First-principles data

orthorhombic lanthanum gallate (LaGaO3); r2SCAN meta-GGA; Cv (T = 50 K) 16.0 J/(mol K); Cv (T = 100 K) 44.5 J/(mol K); Cv (T = 200 K) 82.5 J/(mol K); Cv (T = 298 K) 101.0 J/(mol K); Cv (T = 600 K) 117.5 J/(mol K); Cv (T = 1000 K) 122.0 J/(mol K)
Ba1 O6 Sn1 Te1 (P3̄1c); r2SCAN meta-GGA; Cv (T = 50 K) 35.1 J/(mol K); Cv (T = 100 K) 74.7 J/(mol K); Cv (T = 200 K) 133.2 J/(mol K); Cv (T = 298 K) 168.3 J/(mol K); Cv (T = 600 K) 207.0 J/(mol K); Cv (T = 1000 K) 217.8 J/(mol K)
simmonsite (Na₂LiAlF₆); r2SCAN meta-GGA; Cv (T = 50 K) 30 J/(mol K); Cv (T = 100 K) 90 J/(mol K); Cv (T = 200 K) 169 J/(mol K); Cv (T = 298 K) 204 J/(mol K); Cv (T = 600 K) 236 J/(mol K); Cv (T = 1000 K) 244 J/(mol K)
BaTi2F10 (C2/c); r2SCAN meta-GGA; Cv (T = 50 K) 58 J/(mol K); Cv (T = 100 K) 130 J/(mol K); Cv (T = 200 K) 221 J/(mol K); Cv (T = 298 K) 264 J/(mol K); Cv (T = 600 K) 307 J/(mol K); Cv (T = 1000 K) 317 J/(mol K)
ZnTiF6·6H2O (R-3); r2SCAN+rVV10; Cv (T = 50 K) 78 J/(mol K); Cv (T = 100 K) 172 J/(mol K); Cv (T = 200 K) 304 J/(mol K); Cv (T = 298 K) 382 J/(mol K); Cv (T = 600 K) 478 J/(mol K); Cv (T = 1000 K) 533 J/(mol K)
N2 Ni1 Sr2 (I4/mmm); r2SCAN meta-GGA; Cv (T = 50 K) 26.5 J/(mol K); Cv (T = 100 K) 63.5 J/(mol K); Cv (T = 200 K) 94.0 J/(mol K); Cv (T = 298 K) 106.5 J/(mol K); Cv (T = 600 K) 119.0 J/(mol K); Cv (T = 1000 K) 122.5 J/(mol K)
Cu2 F1 O4 P1 (C2/c); r2SCAN meta-GGA; Cv (T = 50 K) 24.8 J/(mol K); Cv (T = 100 K) 64.8 J/(mol K); Cv (T = 200 K) 115.2 J/(mol K); Cv (T = 298 K) 142.4 J/(mol K); Cv (T = 600 K) 178.4 J/(mol K); Cv (T = 1000 K) 191.2 J/(mol K)
Ba4CaTe5 (R-3m); r2SCAN+rVV10; Cv (T = 50 K) 149 J/(mol K); Cv (T = 100 K) 216 J/(mol K); Cv (T = 200 K) 240 J/(mol K); Cv (T = 298 K) 245 J/(mol K); Cv (T = 600 K) 248 J/(mol K); Cv (T = 1000 K) 249 J/(mol K)
Ba1 O2 Se2 Sr1 Zn2 (P3m1); r2SCAN meta-GGA; Cv (T = 50 K) 64.0 J/(mol K); Cv (T = 100 K) 120.8 J/(mol K); Cv (T = 200 K) 165.6 J/(mol K); Cv (T = 298 K) 181.6 J/(mol K); Cv (T = 600 K) 194.4 J/(mol K); Cv (T = 1000 K) 197.6 J/(mol K)
Ag1 F6 Ir1 Mg1 (P3̄1c); r2SCAN meta-GGA; Cv (T = 50 K) 46.8 J/(mol K); Cv (T = 100 K) 95.4 J/(mol K); Cv (T = 200 K) 158.4 J/(mol K); Cv (T = 298 K) 188.1 J/(mol K); Cv (T = 600 K) 214.2 J/(mol K); Cv (T = 1000 K) 220.5 J/(mol K)
Mg2RhIrO6 (R3); r2SCAN meta-GGA; Cv (T = 50 K) 16 J/(mol K); Cv (T = 100 K) 60 J/(mol K); Cv (T = 200 K) 140 J/(mol K); Cv (T = 298 K) 185 J/(mol K); Cv (T = 600 K) 230 J/(mol K); Cv (T = 1000 K) 242 J/(mol K)
L-Mg₂NF; r2SCAN meta-GGA; Cv (T = 50 K) 6.4 J/(mol K); Cv (T = 100 K) 26.0 J/(mol K); Cv (T = 200 K) 60.4 J/(mol K); Cv (T = 298 K) 77.2 J/(mol K); Cv (T = 600 K) 93.2 J/(mol K); Cv (T = 1000 K) 97.2 J/(mol K)
Cd4 S3 Se1 (Pmn2₁); r2SCAN+rVV10; Cv (T = 50 K) 75.2 J/(mol K); Cv (T = 100 K) 128.0 J/(mol K); Cv (T = 200 K) 173.6 J/(mol K); Cv (T = 298 K) 186.4 J/(mol K); Cv (T = 600 K) 196.0 J/(mol K); Cv (T = 1000 K) 198.4 J/(mol K)
TlDyS2 (R-3m); r2SCAN+rVV10; Cv (T = 50 K) 40.4 J/(mol K); Cv (T = 100 K) 68.0 J/(mol K); Cv (T = 200 K) 88.8 J/(mol K); Cv (T = 298 K) 94.4 J/(mol K); Cv (T = 600 K) 98.4 J/(mol K); Cv (T = 1000 K) 99.2 J/(mol K)
chromium antimony triselenide (CrSbSe3) (Pnma); r2SCAN+rVV10; Cv (T = 50 K) 41.5 J/(mol K); Cv (T = 100 K) 83.0 J/(mol K); Cv (T = 200 K) 111.0 J/(mol K); Cv (T = 298 K) 118.0 J/(mol K); Cv (T = 600 K) 123.0 J/(mol K); Cv (T = 1000 K) 124.0 J/(mol K)
H5 Mg1 Rb3 (I4/mcm); r2SCAN meta-GGA; Cv (T = 50 K) 64.8 J/(mol K); Cv (T = 100 K) 96.3 J/(mol K); Cv (T = 200 K) 131.4 J/(mol K); Cv (T = 298 K) 155.7 J/(mol K); Cv (T = 600 K) 195.3 J/(mol K); Cv (T = 1000 K) 211.5 J/(mol K)